{"compound": "ScHfCoRh", "space_group": "F-43m, cubic", "method": "DFT-r2SCAN", "magnitude of the spin contribution to the hafnium magnetic moment in the presence of SOC [Bohr magnetons]": 0.15, "magnitude of the spin contribution to the cobalt magnetic moment in the presence of SOC [Bohr magnetons]": 1.45, "magnitude of the spin contribution to the rhodium magnetic moment in the presence of SOC [Bohr magnetons]": 0.30, "net spin magnetic moment including spin–orbit interaction [μB per formula unit]": 1.04}
{"compound": "Cs3Rb2PuO6", "space_group": "C2/m, monoclinic", "method": "r2SCAN+U", "magnitude of the spin contribution to the plutonium magnetic moment in the presence of SOC [Bohr magnetons]": 1.19, "net spin magnetic moment including spin–orbit interaction [μB per formula unit]": 0.97}
{"compound": "YbV(AsO4)2", "space_group": "C2/m, monoclinic", "method": "r2SCAN+U", "magnitude of the spin contribution to the ytterbium magnetic moment in the presence of SOC [Bohr magnetons]": 0.68, "magnitude of the spin contribution to the vanadium magnetic moment in the presence of SOC [Bohr magnetons]": 1.38, "net spin magnetic moment including spin–orbit interaction [μB per formula unit]": 1.09}
{"compound": "Tl3La2CeS6", "space_group": "C2/m, monoclinic", "method": "r2SCAN+rVV10", "magnitude of the spin contribution to the cerium magnetic moment in the presence of SOC [Bohr magnetons]": 0.98, "net spin magnetic moment including spin–orbit interaction [μB per formula unit]": 0.99}
{"compound": "Ni2MnTe3", "space_group": "P2_1/m, monoclinic", "method": "r2SCAN+rVV10", "magnitude of the spin contribution to the nickel magnetic moment in the presence of SOC [Bohr magnetons]": 0.44, "magnitude of the spin contribution to the manganese magnetic moment in the presence of SOC [Bohr magnetons]": 3.79, "net spin magnetic moment including spin–orbit interaction [μB per formula unit]": 2.42}
{"compound": "UBr3Cl", "space_group": "C2/m, monoclinic", "method": "r2SCAN+rVV10", "magnitude of the spin contribution to the uranium magnetic moment in the presence of SOC [Bohr magnetons]": 1.81, "net spin magnetic moment including spin–orbit interaction [μB per formula unit]": 1.91}
{"compound": "PbCuHgO4", "space_group": "Imma, orthorhombic", "method": "DFT-r2SCAN", "magnitude of the spin contribution to the copper magnetic moment in the presence of SOC [Bohr magnetons]": 0.64}
{"compound": "CsCrP2TeS6", "space_group": "C2, monoclinic", "method": "r2SCAN+rVV10", "magnitude of the spin contribution to the chromium magnetic moment in the presence of SOC [Bohr magnetons]": 2.72}
{"compound": "TiPdSb", "space_group": "F-43m", "method": "DFT-r2SCAN", "magnitude of the spin contribution to the titanium magnetic moment in the presence of SOC [Bohr magnetons]": 0.88}
{"compound": "WNi3Rh2", "space_group": "Cmmm, orthorhombic", "method": "DFT-r2SCAN", "magnitude of the spin contribution to the nickel magnetic moment in the presence of SOC [Bohr magnetons]": 0.16, "net spin magnetic moment including spin–orbit interaction [μB per formula unit]": 0.62}
{"compound": "PuFe2GeC", "space_group": "Cmcm, orthorhombic", "method": "DFT-r2SCAN", "magnitude of the spin contribution to the plutonium magnetic moment in the presence of SOC [Bohr magnetons]": 4.13, "magnitude of the spin contribution to the iron magnetic moment in the presence of SOC [Bohr magnetons]": 2.06}
{"compound": "Sr3MnSb2O9", "space_group": "P-3m1", "method": "r2SCAN+U", "magnitude of the spin contribution to the manganese magnetic moment in the presence of SOC [Bohr magnetons]": 4.10}